According to r²SCAN, AlBaH5 [Pna21, #33] has an rms displacement of H along the a axis at 298 K of 0.168 Å, a r.m.s. amplitude of vibration of hydrogen parallel to the b axis at 298 K of 0.171 Å and an rms thermal displacement of H atoms parallel to c at 298 K of 0.167 Å.
According to r2SCAN+rVV10, amorphous Al-Ca-B-Si-O (cation ratio Al:Ca:B:Si = 61:17:14:8) (remark: a learned potential made the glass) has a constant-volume specific heat (harmonic approximation, 100 K) of 0.266 J/g·K, a constant-volume specific heat (harmonic approximation, 150 K) of 0.432 J/g·K, a constant-volume specific heat (harmonic approximation, 200 K) of 0.571 J/g·K, a constant-volume specific heat (harmonic approximation, 250 K) of 0.686 J/g·K, a constant-volume specific heat (harmonic approximation, 300 K) of 0.779 J/g·K and a constant-volume specific heat (harmonic approximation, 400 K) of 0.911 J/g·K.